K3BO3 [P21/c] | r2SCAN+rVV10 | unit cell volume 444.1 Å³ | number of atoms in the cell 28